YLa3TeSe3At4 in Cm by HSE06+D3(BJ) (remark: doubtful) -> electron band mass 1.31 m0